Calculated properties

Calculations on BaLaCu₄ [P6/mmm, #191] with SG4 yield a lowest optical phonon at the zone centre (negative if imaginary) of 57.15 cm⁻¹.